First-principles data

At the r2SCAN meta-GGA level, a lead-for-zirconium substitution (Pb_{Zr}) in glassy Zr33.33O66.67 (at.%) (averaged over sites, EF = E_VBM, chemical potentials from fcc Pb and ω-phase Zr) (remark: the same calculation in HSE06 failed its lab check; a learned potential made the glass) shows a ΔHf of the defect, charge state +1 of 8.37 eV, a ΔHf of the defect, charge state 0 of 8.67 eV, a ΔHf of the defect, charge state -1 of 10.90 eV and a ΔHf of the defect, charge state -2 of 12.61 eV.
According to HSE06 + spin-orbit coupling, positive charge carriers (holes) in BiGeTe3 [P-31m, trigonal] has a maximum PF/τ at 300 K of 6.6 ×10¹⁰ W/(m K² s), a maximum PF/τ at 600 K of 20 ×10¹⁰ W/(m K² s) and a maximum PF/τ at 900 K of 38 ×10¹⁰ W/(m K² s).
According to r2SCAN meta-GGA, Sc2HfCu [P4/mmm] has a mean atomic volume of 20.1 Å³/atom.
At the r²SCAN+rVV10 level, the (001) surface of BaPb2Bi2 [I4/mmm] shows a surface energy per unit area of 0.38 J/m^2.
At the r2SCAN meta-GGA level, Ag3Zn3Al2 [C2/m] shows an energy width ΔE of the hyperbolic window of 0.00 eV and an average interband dielectric loss factor ε″ over the 800–2500 nm band of 58.
At the r²SCAN + spin-orbit coupling level, conduction electrons in Mg5SrSb4 [P-3m1, trigonal] (remark: The undoped crystal's own electrons and holes change the coefficient by 10 μV/K or more up to 10¹⁹ per cm³ at 900 K, and the second set's often at heavier doping and lower temperature too. Those values hang on the gap, and on giving electrons and holes the same relaxation time. r2SCAN usually makes a gap too narrow. HSE06 gives these bands a gap of 0.71 eV) shows a Seebeck coefficient S at T = 900 K and doping concentration 1e+18 cm⁻³ of -311 μV K⁻¹, a Seebeck coefficient S at T = 900 K and doping concentration 1e+19 cm⁻³ of -418 μV K⁻¹, a Seebeck coefficient S at T = 900 K and doping concentration 1e+20 cm⁻³ of -235 μV K⁻¹ and a Seebeck coefficient S at T = 900 K and doping concentration 1e+21 cm⁻³ of -67 μV K⁻¹.
At the phonons alone in r²SCAN, at 300 K level, Sc2BC2 [I4/mmm] shows an electronic mean free path ℓ at T = 300 K from r²SCAN, with any spin–orbit coupling correction included of 8.1 nm and a r2SCAN electron-phonon resistivity at 300 K, SOC-corrected where applicable of 19.99 uOhm cm.
According to r²SCAN shifted to the HSE06 gap, ZnPtTeO6 [P42nm] has a calculated absorption onset relative to the band gap of 0.82 eV, an absorption threshold for vertical transitions at α = 10 μm⁻¹ of 3.71 eV, an absorption coefficient at 589 nm from direct transitions of 0.00 per μm and an ideal solar conversion efficiency of a 0.5 micron thick PV cell without phonon-assisted absorption of 4.4 %.
According to r2SCAN meta-GGA, magnesium metaniobate (MgNb2O6) [P21/c, monoclinic] has a one-dimensional r.m.s. amplitude of vibration of magnesium atoms at 298 K of 0.083 angstrom, a one-dimensional r.m.s. amplitude of vibration of niobium atoms at 298 K of 0.066 angstrom and a one-dimensional r.m.s. amplitude of vibration of oxygen atoms at 298 K of 0.078 angstrom.
According to r2SCAN meta-GGA, Ga3Co4Mn [Pmmm, orthorhombic] has a site-projected magnetic moment of Mn of 3.34 μ_B.
According to sX-LDA, V2Sn2PtS10 [P-3m1, trigonal] has a largest local spin magnetic moment μ_spin of 1.664 μ_B.
At the derived from HSE06, and from the study of self-trapping (r²SCAN, with the carrier's self-interaction removed), with any spin-orbit correction level, CsTlZrF8 [C2/c] shows a calculated separation of the self-trapped hole level from the CBM (any SOC correction included in the gap) of 0.89 eV.
At the SevenNet-0+D3(BJ) (machine-learned potential) level, Al3GaP4 [Pmm2, orthorhombic] (-0.75% equibiaxial strain in (100)) shows an E_strained − E_unstrained of 0.950 meV atom⁻¹ and a mean in-plane stress σ∥ (positive = tensile) of -1.026 GPa.
At the r²SCAN with HSE06 band edges level, Se on P's site in SrP3 [C2/m] (site 8j at 0.15 0.25 0.99, in the growth that favours it most) shows a formation energy in the +1 charge state with the Fermi level at the valence band maximum of 1.49 eV and a formation energy in the -1 charge state with the Fermi level at the valence band maximum of 2.92 eV.
According to r2SCAN meta-GGA, In3Rh2La3 [C2/m, monoclinic] has an elastic tensor component C44 of 33.3 GPa, an elastic tensor component C55 of 17.4 GPa, an elastic tensor component C66 of 42.2 GPa, an elastic tensor component C15 of 3.3 GPa, an elastic tensor component C25 of -2.6 GPa and an elastic tensor component C35 of -6.1 GPa.
At the r²SCAN+rVV10 level, La4Si4I3 [C2/m, monoclinic] shows a resistivity–mean free path product along the worst axis of 882 ×10⁻¹⁶ Ω m².
According to r2SCAN meta-GGA, Rb3RuH7 [Fmm2] has an energy above the convex hull of 0.0 meV atom⁻¹, a cohesion energy of 2.58 eV per atom and a calculated density of 3.57 g cm⁻³.
At the r2SCAN meta-GGA level, GaZnCu2S4 [I-42m, tetragonal] shows a shear modulus of 31.0 GPa, a Young's modulus of elasticity of 82.8 GPa, a Poisson ratio (ν) of 0.34, a calculated density of 4.38 g cm⁻³, a bulk modulus of elasticity of 84.0 GPa and a universal anisotropy index (5G_V/GR + KV/KR − 6) of 0.96.
According to r²SCAN + spin-orbit coupling, positive charge carriers (holes) in TaLu3O7 [C2221, orthorhombic] has a Seebeck coefficient S at T = 300 K and doping concentration 1e+18 cm⁻³ of 611 μV K⁻¹, a Seebeck coefficient S at T = 300 K and doping concentration 1e+19 cm⁻³ of 414 μV K⁻¹, a Seebeck coefficient S at T = 300 K and doping concentration 1e+20 cm⁻³ of 229 μV K⁻¹ and a Seebeck coefficient S at T = 300 K and doping concentration 1e+21 cm⁻³ of 107 μV K⁻¹.
According to HSE06 hybrid DFT, ZrLiKCl6 [P-31c, trigonal] has a calculated lowest direct bandgap of 5.16 eV and a calculated band gap including spin-orbit coupling of 5.12 eV.
At the DFT-LDA level, GaInP2 [P3m1, trigonal] shows a mean atomic volume of 22.3 Å³/atom.
According to r2SCAN meta-GGA, YZnSbO [P4/nmm] has a √⟨u_c²⟩ of Y at 298 K of 0.093 angstrom, an rms displacement of Y perpendicular to c at 298 K of 0.083 angstrom, a √⟨u_c²⟩ of Zn at 298 K of 0.144 angstrom, an rms displacement of Zn perpendicular to c at 298 K of 0.123 angstrom, a √⟨u_c²⟩ of Sb at 298 K of 0.107 angstrom and an rms displacement of Sb perpendicular to c at 298 K of 0.120 angstrom.
At the HSE06 hybrid DFT level, Zr4Te5S [C2/m, monoclinic] (+3% equibiaxial strain in (010)) shows a calculated VBM–CBM gap of 0.00 eV.
According to r2SCAN meta-GGA, GaCo3 [Immm, orthorhombic] has an unscreened Drude plasma energy of 6.63 eV, a smallest principal Drude plasma energy ħω_p of 6.32 eV, a lowest plasmon excitation energy of 16.56 eV, a −Re(ε)/Im(ε) at a wavelength of 633 nm of 0.45, a solar energy absorption of an opaque layer of 34 % and a visible transmittance T_vis at a film thickness of 10 nm of 32 %.
According to r2SCAN meta-GGA, Al3BC3 [P63/mmc, hexagonal] has a formation energy of -0.21 eV per atom.
At the HSE06 hybrid DFT level, ZnY [Cmcm, orthorhombic] (at the lattice parameters of YAl) (remark: doubtful: it relaxed to a cell whose proportions differ from the given one's by over 8%) shows a frequency of the lowest Γ-point optical mode (negative values denote imaginary frequencies) of 94.76 cm⁻¹.
At the PET-MAD-S 1.6 (machine-learned potential) level, the (110) surface of NH4At [P-43m] (12.3 Å film) shows a surface energy per unit area of 0.14 J/m^2.
According to DFT-LDA, W3Te4 [P63/m, hexagonal] (uniaxial [1-100] strain of +3%) has a calculated VBM–CBM gap of 0.00 eV.
According to r²SCAN+rVV10, MgHgSn2As4 [I-4] has an elastic tensor component C16 of 1.1 GPa.
According to r²SCAN shifted to the HSE06 gap + spin-orbit coupling, AlBi2Se4Br [C2/m, monoclinic] has a principal index of refraction at λ = 589 nm with vibration direction 6° from c of 3.75, an index of refraction at 589 nm approximately perpendicular to the bc-plane of 4.19 and a refractive index along the b axis at 589 nm of 4.37.
According to r2SCAN meta-GGA, ferruccite (NaBF4) [Cmcm] has a vibrational free energy at 50 K of 77 meV atom⁻¹, a vibrational free energy at 100 K of 74 meV atom⁻¹, a vibrational free energy at 200 K of 61 meV atom⁻¹, a vibrational free energy at 298 K of 41 meV atom⁻¹, a vibrational free energy at 600 K of -55 meV atom⁻¹ and a vibrational free energy at 1000 K of -236 meV atom⁻¹.
At the r²SCAN+U level, Sc2MnTeO8 [Cmmm, orthorhombic] (at 600 kelvin) shows a size of cubic forces relative to harmonic forces in per cent for classical thermal motion of 19, a percentage share of four-phonon interactions in the scattering of heat-conducting phonons of 9 and a percent of lattice heat conduction due to interband phonon tunneling of 7.